Simulation summary

Compound	Symmetry	Theory	Plasma energy [eV]	Fermi velocity v_F (rms) [×10⁵ m/s]	Bulk resistivity × electron mean free path [×10⁻¹⁶ Ω m²]	Plasma frequency along the direction where it is lowest [eV]	Maximum Drude plasma frequency [eV]	Resistivity scaling figure of merit ρλ for the best axis [×10⁻¹⁶ Ω m²]
Ba5Mg4Ga	P4/mmm	r2SCAN	3.11	4.41	23.4	2.24	3.47	19.1
CaMg5Rh6	Immm	r2SCAN	5.50	6.17	10.5	5.26	5.82	9.47